{"formula": "Ga₂Ni₃Ca₂", "sg": "C2/m, #12", "xc": "r2SCAN", "spectral extent of optical hyperbolicity [eV]": 0.00, "average interband ε₂ between 800 and 2500 nm": 26}
{"formula": "LaBaN₄", "sg": "C2, #5", "xc": "r2SCAN", "spectral extent of optical hyperbolicity [eV]": 1.12, "average interband ε₂ between 800 and 2500 nm": 8.9}
{"formula": "La2PdIn2", "sg": "C2/m", "xc": "r2SCAN", "spectral extent of optical hyperbolicity [eV]": 0.00, "average interband ε₂ between 800 and 2500 nm": 32}
{"formula": "In₃Ni₂Sr₃", "sg": "Cmcm, #63", "xc": "r2SCAN", "spectral extent of optical hyperbolicity [eV]": 0.00, "average interband ε₂ between 800 and 2500 nm": 35}